[DD-r2SCANH] K2MgC4 [I-42d, #122]: calculated bandgap energy = 7.05 eV
[GW (G0W0@LDA)] CaS (calcium sulfide) [Fm-3m, #225], lattice parameters set to SrS values: calculated bandgap energy = 4.52 eV; vs lab value: unstrained CaS (Fm-3m): band gap = 4.41 eV
[DFT-LDA] β-BaCu2S2, (001) biaxial strain, ε = +3% (remark: doubtful: the gap is so narrow that the bands may be crossed or inverted): calculated bandgap energy = 0.06 eV; vs lab value: unstrained BaCu2S2 (α, Pnma): band gap = 2.3 eV
[hybrid DFT (HSE06)] Mg3As2Cl12 [Cm, #8]: calculated bandgap energy = 5.14 eV